Calculated properties

When Sc2PdPt3Si4 in P-4m2, tetragonal is calculated with r²SCAN, the average volume of scandium atoms by Bader partitioning is 11.6 Å³, the average volume of palladium atoms by Bader partitioning is 17.9 Å³, the average volume of platinum atoms by Bader partitioning is 25.3 Å³ and the average volume of silicon atoms by Bader partitioning is 11.4 Å³. When Pb2MgSnTe4 in R3m (+1% biaxial strain in the (11-20) plane) is calculated with optB86b-vdW, the theoretical minimum vertical band gap is 0.659 eV.